{"formula": "BaYCu₂O₅", "sg": "No. 123", "xc": "r2SCAN meta-GGA", "mass per unit volume [g/cm³]": 6.46, "formation energy with respect to competing phases [meV per atom]": 22, "cohesive energy of the solid [eV/atom]": 5.25, "electronic DOS g(EF) [per eV per atom]": 0.04}
{"formula": "Sc₂CuGa₈", "sg": "No. 123", "xc": "r2SCAN meta-GGA", "mass per unit volume [g/cm³]": 6.42, "cohesive energy of the solid [eV/atom]": 3.53, "electronic DOS g(EF) [per eV per atom]": 0.34}
{"formula": "Ba2Ac2CuGa3", "sg": "Pmm2", "xc": "r2SCAN meta-GGA", "mass per unit volume [g/cm³]": 6.53, "formation energy with respect to competing phases [meV per atom]": 64, "cohesive energy of the solid [eV/atom]": 3.34, "electronic DOS g(EF) [per eV per atom]": 0.61}
{"formula": "NiMo₂O₆", "sg": "No. 136", "xc": "r2SCAN+U", "mass per unit volume [g/cm³]": 5.83, "formation energy with respect to competing phases [meV per atom]": 21}
{"formula": "Pt₃TlP", "sg": "No. 99", "xc": "DFT (PBEsol)", "mass per unit volume [g/cm³]": 15.47, "electronic DOS g(EF) [per eV per atom]": 0.19}
{"formula": "MnNiSi", "sg": "No. 194", "xc": "r2SCAN meta-GGA", "mass per unit volume [g/cm³]": 6.59, "formation energy with respect to competing phases [meV per atom]": 71, "cohesive energy of the solid [eV/atom]": 4.64, "electronic DOS g(EF) [per eV per atom]": 0.46}
{"formula": "SbSeOF7", "sg": "P21/m", "xc": "r2SCAN+D4", "mass per unit volume [g/cm³]": 3.85, "formation energy with respect to competing phases [meV per atom]": -36}
{"formula": "CsCl-type InN", "xc": "r2SCAN meta-GGA", "mass per unit volume [g/cm³]": 8.48, "formation energy with respect to competing phases [meV per atom]": 1210, "cohesive energy of the solid [eV/atom]": 2.48, "electronic DOS g(EF) [per eV per atom]": 0.45, "measured": "InN (P63mc): density 6.88 g/cm³, cohesive energy 3.86 eV per atom (heats of formation)"}
{"formula": "Fr2PoI4Br2", "sg": "I4/mmm", "xc": "r2SCAN meta-GGA", "mass per unit volume [g/cm³]": 5.29, "formation energy with respect to competing phases [meV per atom]": 7}
{"formula": "KSbTe₂", "sg": "No. 43", "xc": "r2SCAN+rVV10", "mass per unit volume [g/cm³]": 4.68, "formation energy with respect to competing phases [meV per atom]": 36, "cohesive energy of the solid [eV/atom]": 2.76}
{"formula": "MnFeCoGe", "sg": "F-43m", "xc": "r2SCAN meta-GGA", "mass per unit volume [g/cm³]": 8.82, "formation energy with respect to competing phases [meV per atom]": 129, "cohesive energy of the solid [eV/atom]": 4.20, "electronic DOS g(EF) [per eV per atom]": 0.48}
{"formula": "Pd3AuS4", "sg": "P42/m", "xc": "r2SCAN meta-GGA", "mass per unit volume [g/cm³]": 7.46, "formation energy with respect to competing phases [meV per atom]": 24, "cohesive energy of the solid [eV/atom]": 3.80, "electronic DOS g(EF) [per eV per atom]": 0.33}
{"formula": "LaCuAs₂", "sg": "No. 42", "xc": "r2SCAN meta-GGA", "mass per unit volume [g/cm³]": 6.98, "formation energy with respect to competing phases [meV per atom]": -19, "cohesive energy of the solid [eV/atom]": 4.38, "electronic DOS g(EF) [per eV per atom]": 0.18}
{"formula": "Sr₂MnMoO₆", "sg": "No. 14", "xc": "r2SCAN meta-GGA", "mass per unit volume [g/cm³]": 5.53, "formation energy with respect to competing phases [meV per atom]": -9, "cohesive energy of the solid [eV/atom]": 5.63, "measured": "Sr2MnMoO6 ((NH4)3FeF6 type, Fm-3m): density 5.516 g/cm³ (X-ray density)"}
{"formula": "AlSbI", "sg": "No. 164", "xc": "rev-vdW-DF2", "mass per unit volume [g/cm³]": 4.22, "formation energy with respect to competing phases [meV per atom]": 45}
{"formula": "NiMoF6", "sg": "R-3", "xc": "r2SCAN+U", "mass per unit volume [g/cm³]": 4.33, "formation energy with respect to competing phases [meV per atom]": -28}